| crystal | space group | theory | result |
|---|---|---|---|
| monoclinic Rb2NaYCl6 | P21/c | r²SCAN+rVV10 | conventional cell volume (Z = 2) 577.2 Å³ |
| orthorhombic CsOsO3N | Pnma | DFT-r2SCAN | conventional cell volume 495.4 Å³; number of atoms in the cell 24 |
| rhombohedral Cs8Ga27As19 | R3 | r²SCAN+rVV10 | unit cell volume (hexagonal axes, Z = 3) 3878 Å³ |
| Na2HOCl | P21/m | DFT-r2SCAN | cell volume 150.6 Å³; number of formula units Z 2 |
| monoclinic Tl2NbBr2Cl4 | C2/m | r²SCAN+rVV10 | volume of the unit cell 501.5 Å³; number of atoms in the cell 18 |
| tetragonal Zr5SiSb2 | I4/mcm | r²SCAN+rVV10 | unit-cell volume (Z = 4) 665.6 Å³ |
| monoclinic NbMoW12Al2 | C2/m | HISS | conventional cell volume 500.5 Å³; number of formula units Z 2 |
| monoclinic C4S6 | P21/c | PET-OMAD-S+D3(BJ) (machine-learned potential) | unit cell volume (40 atoms) 653.1 Å³ |